DFT results

Fe8CrTi7 [Pm-3m, no. 221] / DFT (PBEsol) / conventional cell volume (Z = 1) 195.2 Å³ / volume per atom 12.20 Å³
C3H9ClSi [P2_1/m, no. 11] / r²SCAN+rVV10+SOC / conventional cell volume 301.6 Å³ / number of atoms in the cell 28
B2 MgPd / DFT (PBE) / conventional cell volume (Z = 1) 33.17 Å³ / volume per atom 16.59 Å³
Ga3K3SeS2Te3 [P1, no. 1] / r²SCAN+D3(BJ) / conventional cell volume (Z = 1) 334.0 Å³
LaAgGe2Al [I-4m2, no. 119] / PET-OMat-S (machine-learned potential) / conventional cell volume 211.1 Å³ / number of formula units Z 2
SnLa4PTe2 [P2/m, no. 10] / r²SCAN+rVV10 / conventional cell volume 262.2 Å³ / number of atoms in the cell 8
Ti2HfSiO8 [Cmm2, no. 35] / r2SCAN meta-GGA / conventional cell volume (24 atoms) 245.9 Å³
AuMgSr2 [R3m, no. 160] / PET-OMat-S (machine-learned potential) / conventional cell volume (hexagonal axes, 12 atoms) 451.0 Å³
Co5NbTi4 [P4/mmm, no. 123] / PET-OMat-S (machine-learned potential) / conventional cell volume (Z = 1) 134.0 Å³
SbAsTe3 [C2/m, no. 12] / r²SCAN+rVV10 / conventional cell volume 629.0 Å³ / number of formula units Z 4 / volume per atom 31.45 Å³
RuSr3O5 [P4/mmm, no. 123] / r2SCAN meta-GGA / conventional cell volume (9 atoms) 132.1 Å³
Ag3GeTe4 [I-42m, no. 121] / r²SCAN+rVV10 / conventional cell volume 488.5 Å³ / number of atoms in the cell 16
ordered PbSe0.25S0.75 [Pm-3m, no. 221] / MACE-MPA-0 (machine-learned potential) / conventional cell volume 224.4 Å³ / number of atoms in the cell 8
AgW4Ta3 [Pm, no. 6] / EAM (force field) / conventional cell volume (8 atoms) 135.9 Å³ / volume per atom 16.98 Å³
In2PdPtLa [P4/nmm, no. 129] / r2SCAN meta-GGA (remark: doubtful: it relaxed to a cell whose proportions differ from the given one's by over 8%) / conventional cell volume 228.7 Å³ / number of atoms in the cell 10
YSeF [P-6m2] / r2SCAN meta-GGA / conventional cell volume 54.81 Å³ / number of atoms in the cell 3